When hexagonal PtAg (space group P6₃/mmc, #194) is calculated with PBEsol, the in-plane ρ_0 × λ (⊥ c) is 7.320 10⁻¹⁶ Ω m² and the bulk resistivity × MFP, c direction is 14.15 10⁻¹⁶ Ω m². When SrPd2Au (space group R-3m) is calculated with r2SCAN, the in-plane ρ_0 × λ (⊥ c) is 11.20 10⁻¹⁶ Ω m² and the bulk resistivity × MFP, c direction is 44.47 10⁻¹⁶ Ω m². We ran r2SCAN on rhombohedral SrPdNiZn (space group R3m, #160) and found that its in-plane ρ_0 × λ (⊥ c) is 10.77 10⁻¹⁶ Ω m² and its bulk resistivity × MFP, c direction is 33.54 10⁻¹⁶ Ω m². We ran PBEsol on La5Te (space group P4/mmm) and found that its in-plane ρ_0 × λ (⊥ c) is 13.96 10⁻¹⁶ Ω m², its bulk resistivity × MFP, c direction is 13.94 10⁻¹⁶ Ω m², its Voigt-Reuss-Hill Poisson ratio ν_VRH is 0.295, its longitudinal wave velocity of the polycrystalline aggregate is 2.886 km/s, its S-wave velocity of the polycrystalline material is 1.556 km/s and its Θ_D (elastic) is 160.7 K.